First-principles data

## CuCd$_2$GaTe$_4$ in I$\bar{4}$2m
r2SCAN+rVV10 results
volume of the conventional unit cell (16 atoms): 489.3 Å³

## Ca2LaIr in Pnma
r2SCAN+SOC results
unit-cell volume (16 atoms): 491.4 Å³
volume per atom: 30.71 Å³

## L12 lanthanum tristannide in Pm$\bar{3}$m
r2SCAN results
unit cell volume (4 atoms): 110.1 Å³

## B2 HfRu in Pm$\bar{3}$m
MACE-MPA-0 (machine-learned potential) results
unit cell volume (2 atoms): 34.14 Å³

## Sc$_3$CoIrSn in I4/mmm
PBEsol results
unit-cell volume: 426.9 Å³
number of atoms in the cell: 24

## ordered AcLa$_2$O$_4$I$_{0.5}$Br$_{0.5}$ in I4/mmm
MACE-MPA-0+D3(BJ) (machine-learned potential) results
volume of the unit cell (32 atoms): 652.9 Å³
volume per atom: 20.40 Å³

## RuZn2Si in P63/mmc
PET-OMat-S (machine-learned potential) results
volume of the unit cell (Z = 2): 120.0 Å³

## ScMn$_2$In$_4$ in I4/mmm
r2SCAN results
cell volume: 289.2 Å³
number of formula units Z: 2
volume per atom: 20.66 Å³

## IrSnS$_4$ in C2/m
rVV10 results
cell volume V: 254.5 Å³
number of formula units Z: 2

## ordered GaP$_{0.8}$Sb$_{0.2}$ in R3m
HSE06 results
conventional cell volume (hexagonal axes, 30 atoms): 659.1 Å³

## LiTaTeO$_6$ in R3
r2SCAN results
volume of the unit cell (hexagonal axes, Z = 3): 304.6 Å³
volume per atom: 11.28 Å³

## ReBeP in I4mm
r2SCAN results
unit cell volume: 67.74 Å³
number of formula units Z: 2

## tungsten digermanide (WGe$_2$) in P6$_2$22
r2SCAN results
conventional cell volume: 135.7 Å³
number of atoms in the cell: 9

## RhCoP in P4/nmm
r2SCAN+rVV10 results
volume of the unit cell (Z = 2): 69.94 Å³

## Zn2SbBr in R3m
PBE+D3(BJ) results
unit-cell volume (hexagonal axes, Z = 3): 343.7 Å³

## cesium thioantimonate(V) (Cs$_3$SbS$_4$) in I$\bar{4}$3m
r2SCAN results
unit cell volume: 606.2 Å³
number of atoms in the cell: 16
volume per atom: 37.89 Å³

## Ca$_2$Hf$_3$O$_8$ in C2/m
r2SCAN results
unit cell volume: 366.0 Å³
number of formula units Z: 2

## CsInBr4 in I41/a
r2SCAN+rVV10 results
unit cell volume: 959.5 Å³
number of atoms in the cell: 24

## Al3BO6 in Pnma
r2SCAN+rVV10 results
cell volume (40 atoms): 328.8 Å³

## LiMn$_3$Ni$_4$O$_{12}$ in Im$\bar{3}$
PBE+U results
unit cell volume (40 atoms): 394.4 Å³
volume per atom: 9.860 Å³

## ordered Cd$_{0.5}$Mg$_{0.5}$S in R3m
PBE results
cell volume V (hexagonal axes, 12 atoms): 294.9 Å³

## GaAlPSb in R3m
PBE results
cell volume V (hexagonal axes): 301.7 Å³
number of formula units Z: 3
volume per atom: 25.14 Å³

## BiSc$_2$AlTe$_5$ in Pm
r2SCAN+rVV10 results
unit cell volume (54 atoms): 1698 Å³

## NaCl-type lutetium monoselenide
PBEsol results
unit cell volume: 171.1 Å³
number of atoms in the cell: 8

## Ce2NAs in R-3m
r2SCAN results
unit-cell volume (hexagonal axes): 246.3 Å³
number of formula units Z: 3
volume per atom: 20.53 Å³

## K$_6$Sn$_2$SiS$_9$ in Pnma
r2SCAN results
cell volume V: 2002 Å³
number of atoms in the cell: 72

## yttrium monosulphide (YS) in Immm
PBE results
volume of the conventional unit cell: 84.43 Å³
number of atoms in the cell: 4

## AgVF$_6$ in R$\bar{3}$
PBEsol results
cell volume (hexagonal axes): 340.7 Å³
number of atoms in the cell: 24

## YGaC$_3$ in P6/mmm
r2SCAN results
volume of the unit cell: 134.0 Å³
number of formula units Z: 2

## Cs$_2$RbAg$_2$Br$_7$ in I4/mmm
r2SCAN+rVV10 results
volume of the unit cell: 802.6 Å³
number of formula units Z: 2

## Sr$_2$CdAs$_2$ in Cmc2$_1$
r2SCAN+D3(BJ)-ATM results
volume of the conventional unit cell: 570.3 Å³
number of formula units Z: 4

## MnRhIr in P4/mmm
r2SCAN results
cell volume: 327.1 Å³
number of atoms in the cell: 24
volume per atom: 13.63 Å³